DFT results

optB88-vdW run on Cs2CuInBr6 (P4/mmm, tetragonal) finished: volume of the unit cell (Z = 1) = 320.7 Å³
GGA-PBEsol run on tantalum arsenide (TaAs) (I41md, tetragonal) finished: unit-cell volume (Z = 4) = 136.7 Å³
GGA-PBEsol run on Al4SbBi3 (P-43m, cubic) finished: unit-cell volume = 250.0 Å³, number of formula units Z = 1
GGA-PBEsol run on NaAg4Bi2 (R-3m) finished: volume of the unit cell (hexagonal axes) = 476.7 Å³, number of atoms in the cell = 21